## Ca3SiN (Pm-3m)
LAK results
volume of the unit cell: 110.8 Å³
number of formula units Z: 1
volume per atom: 22.16 Å³

## NbRhSn half-Heusler
r2SCAN results
volume of the conventional unit cell (12 atoms): 234.4 Å³
volume per atom: 19.53 Å³

## α-tungsten monocarbide
PBE results
cell volume (2 atoms): 20.89 Å³

## titanium molybdenum nitride (TiMoN2) (P63/mmc)
LDA results
conventional cell volume (8 atoms): 75.56 Å³

## zirconium cobalt germanide (ZrCo3Ge4) (Pm)
r2SCAN results
conventional cell volume: 116.2 Å³
number of formula units Z: 1

## BN (P-6m2)
LDA results
volume of the conventional unit cell (4 atoms): 34.63 Å³
volume per atom: 8.657 Å³

## Hf6CO2 (P-31m)
PBEsol results
cell volume V (9 atoms): 137.2 Å³
volume per atom: 15.25 Å³

## sodium copper carbide (Na3CuC4) (R-3m)
r2SCAN results
unit-cell volume (hexagonal axes): 431.8 Å³
number of formula units Z: 3